| crystal | space group | functional | result |
|---|---|---|---|
| Ba2LaAg5S6 | No. 12 | MACE-MPA-0 (machine-learned potential) | conventional cell volume (28 atoms) 687.8 Å³ |
| Mo2TeI2 | No. 63 | optB86b-vdW | conventional cell volume (Z = 12) 1775 Å³; volume per atom 29.58 Å³ |
| K4InCl5 | No. 12 | r2SCAN+rVV10 | conventional cell volume (20 atoms) 612.0 Å³; volume per atom 30.60 Å³ |
| Fe3Co3Pd2 | No. 69 | SevenNet-l3i5 (machine-learned potential) | conventional cell volume 397.2 Å³; number of formula units Z 4 |